Simulation summary

When tetragonal CuIrY2 (P4/mmm) is calculated with DFT (r2SCAN), the width of hyperbolic range is 0.00 eV and the mean interband ε2 from 800 to 2500 nm is 25.
When hexagonal Ti2Se (P63/mmc) is calculated with r2SCAN+SOC, the density of states within about 0.2 eV of the Fermi level is 0.669 states/eV per atom.